First-principles data

Task: estimate the PBEsol result for Pt₁₀Zn₃Sn₃ in Amm2.
Answer: cell volume (Z = 2) 501.3 Å³

Q: What does rev-vdW-DF2 give for PoTeSe in P2₁/m?
A: The cell volume (6 atoms) is 186.4 Å³.

Task: estimate the PET-OMat-S (machine-learned potential) result for ReCoP in Pnma.
Answer: cell volume (12 atoms) 143.0 Å³

Task: estimate the PET-MAD-S 1.6 (machine-learned potential) result for InGaAlAs3 in P3m1.
Answer: cell volume 148.0 Å³ and number of formula units Z 1